Calculated properties

At the r²SCAN level, CaZrCu4Al2 in P-6m2, hexagonal shows an electronic density of states at the Fermi level N(EF) of 0.46 per eV per atom.
According to r²SCAN, K5La4Si4O16F in I-4, tetragonal has a ΔE(VB1–VB2) of 0.00 eV.
According to r²SCAN, YRuBN in P4/nmm, tetragonal has a number of 4d electrons per yttrium atom in filled states of 1.6, a normalized first moment of the occupied Y 4d projected density of states about EF of -3.83 eV, a number of 4d electrons per ruthenium atom in filled states of 7.2, a normalized first moment of the occupied Ru 4d projected density of states about EF of -3.00 eV, a number of 2p electrons per boron atom in filled states of 2.1 and a normalized first moment of the occupied B 2p projected density of states about EF of -4.52 eV.
According to r²SCAN, Ca3Hf3TaN8 in R-3m, rhombohedral has an absolute value of the nuclear quadrupole coupling constant of hafnium of 830 MHz, a max. NQR freq. (Hf) of 177 MHz, an electric field gradient Vzz at Ta of 15.6 ×10²¹ V/m², an asymmetry parameter η of the Ta EFG tensor of 0.00, an absolute value of the nuclear quadrupole coupling constant of tantalum of 1197 MHz and a max. NQR freq. (Ta) of 257 MHz.
According to r2SCAN+rVV10, recoil-free γ-ray resonance absorption by antimony-121 in YScSbTe in R3m, rhombohedral has a Sb Mössbauer isomer shift with respect to InSb of 1.50 mm/s, a signed quadrupole coupling constant (QCC) of Sb of -0.99 mm/s, an electric field gradient Vzz at Sb of 2.25 ×10²¹ V/m² and an asymmetry parameter η of the Sb EFG tensor of 0.00.
At the r2SCAN with HSE06 band edges level, an interstitial H atom (H_i) in RbLiMoO4 in Cc, monoclinic shows a zero-phonon line for hole capture in charge state 0 of 4.12 eV, a relaxation energy for hole capture in charge state 0 of 1.30 eV, a mean energy of the phonons coupled to hole capture by a centre of charge 0 of 71 meV, a lower bound on the Huang–Rhys factor S for hole capture in charge state 0 of 18.3, a crossing-point barrier for nonradiative multiphonon hole capture by the center in charge state 0 of 1.53 eV and an emission peak energy for radiative hole capture in charge state 0 of 2.82 eV.
At the HSE06 level, GaAlO2 in R-3m, rhombohedral shows a calculated band-gap energy of 0.00 eV.
At the r²SCAN level, LaOS in Cmce, orthorhombic shows a highest polar longitudinal optical phonon frequency of 508 cm-1.
At the r2SCAN+rVV10 level, non-crystalline (SiO2)0.758(K2O)0.186(Na2O)0.056 (remark: a learned potential made the glass; this method failed its lab check; its conductivities tend to be low) shows a diffuson thermal conductivity (Allen-Feldman) at 300 K of 0.588 W/mK and a thermal diffusivity (300 K) of 0.344 mm²/s.
According to r²SCAN, Mn2FeCo in P4/nmm, tetragonal has a maximum atomic magnetic moment μ_max of 3.70 μB, a saturation magnetization of 0.00 T and a magnitude of the spin polarisation of the Fermi-level density of states of 0.00 %.
According to r2SCAN+SOC, conduction electrons in BaAg2SiSe4 in I-42m, tetragonal (remark: The undoped crystal's own electrons and holes change the coefficient by 10 μV/K or more up to 10¹⁸ per cm³ at 900 K, and the second set's often at heavier doping and lower temperature too. Those values hang on the gap, and on giving electrons and holes the same relaxation time. r2SCAN usually makes a gap too narrow. HSE06 gives these bands a gap of 1.21 eV) has a thermopower at 300 K for a doping level of 1e+18 cm⁻³ of -282 uV/K, a thermopower at 300 K for a doping level of 1e+19 cm⁻³ of -113 uV/K and a thermopower at 300 K for a doping level of 1e+20 cm⁻³ of -31 uV/K.
At the r2SCAN-L level, W substituting for V in NbV2C in Cmcm (1 in 12) shows a density of electronic states g(E) within roughly 0.4 eV on either side of the Fermi level of 0.478 states/eV per atom.